DFT results

Q: What does DFT-r2SCAN give for ZrTaWSi6 [P2]?
A: The unit-cell volume (Z = 1) is 132.1 Å³.

Task: estimate the DFT-r2SCAN result for Cs2HgSnF6 [Fm-3m].
Answer: unit cell volume (40 atoms) 937.6 Å³

Task: estimate the r²SCAN+D4 result for trigonal platinum gold hydride (PtAu4H) [P-3m1].
Answer: unit cell volume 177.8 Å³, number of atoms in the cell 12 and volume per atom 14.82 Å³

Q: What does WC give for K2Te [Fm-3m]?
A: The unit cell volume (12 atoms) is 535.2 Å³.

Q: What does DFT-r2SCAN give for orthorhombic Cu2HgSnSe2S2 [Fmm2]?
A: The unit-cell volume is 735.2 Å³, the number of formula units Z is 4 and the volume per atom is 22.98 Å³.

Task: estimate the DFT-PBEsol result for orthorhombic cesium palladium oxide (Cs2PdO2) [Immm].
Answer: unit cell volume 196.1 Å³ and number of atoms in the cell 10

Task: estimate the DFT-PBE result for monoclinic GeSi2O6 [C2].
Answer: volume of the unit cell 245.6 Å³, number of atoms in the cell 18 and volume per atom 13.65 Å³

Task: estimate the DFT-r2SCAN result for rhombohedral Cd8SeTe7 [R3m].
Answer: cell volume V (hexagonal axes, 48 atoms) 1653 Å³ and volume per atom 34.43 Å³

Q: What does SevenNet-0 (machine-learned potential) give for monoclinic Co3Ni5Ge5Si3 [Pm]?
A: The unit cell volume (16 atoms) is 205.7 Å³.

Task: estimate the DFT-r2SCAN result for cubic Hf3SiO8 [P-43m].
Answer: unit-cell volume (12 atoms) 124.9 Å³ and volume per atom 10.41 Å³

Q: What does PBEsol+D3(BJ) give for cubic potassium sodium antimonide (KNa2Sb) [Fm-3m]?
A: The unit cell volume is 420.2 Å³ and the number of formula units Z is 4.

Q: What does DFT-r2SCAN give for tetragonal terbium cobalt silicide (TbCo9Si2) [I4_1/amd]?
A: The cell volume V (48 atoms) is 586.1 Å³.

Task: estimate the DFT (LDA) result for orthorhombic calcium magnesium cobalt oxide (CaMgCo4O8) [Amm2].
Answer: unit cell volume (28 atoms) 240.8 Å³ and volume per atom 8.601 Å³

Task: estimate the MACE-MPA-0 (machine-learned potential) result for tetragonal LuSbS [I4/mmm].
Answer: unit cell volume (Z = 4) 279.4 Å³ and volume per atom 23.28 Å³

Q: What does DFT-PBE give for cubic PdAu intermetallic [Pm-3m]?
A: The cell volume V (Z = 1) is 33.34 Å³.

Q: What does DFT-r2SCAN give for cubic Na4Al3Si3O12(BH4) [P-43n]?
A: The volume of the conventional unit cell is 693.4 Å³, the number of formula units Z is 2 and the volume per atom is 12.84 Å³.

Task: estimate the DFT-HSE06 result for orthorhombic HfZr2Pt3Ga3 intermetallic [Amm2].
Answer: volume of the conventional unit cell 314.2 Å³ and number of formula units Z 2

Task: estimate the DFT-r2SCAN result for CrW [Pm-3m] (remark: doubtful).
Answer: volume of the conventional unit cell (Z = 1) 27.00 Å³

Task: estimate the DFT-PBEsol result for tetragonal Ta2MoLi intermetallic [P4/mmm].
Answer: volume of the unit cell (4 atoms) 62.83 Å³

Q: What does DFT-r2SCAN give for orthorhombic lanthanum thorium selenide (La2ThSe5) [Pnma]?
A: The conventional cell volume (32 atoms) is 882.6 Å³.

Q: What does DFT-PBEsol give for monoclinic yttrium scandium nitride (Y2Sc3N5) [C2/m]?
A: The volume of the unit cell (20 atoms) is 249.4 Å³ and the volume per atom is 12.47 Å³.

Q: What does r²SCANh give for BaHf(BO3)2 [R-3]?
A: The unit cell volume (hexagonal axes, 30 atoms) is 389.1 Å³.

Q: What does DFT-r2SCAN give for Y8CuAg2 [Cm]?
A: The unit cell volume is 623.7 Å³ and the number of formula units Z is 2.

Task: estimate the DFT-r2SCAN result for trigonal GaB2NP2 [P3m1].
Answer: volume of the unit cell 70.65 Å³ and number of atoms in the cell 6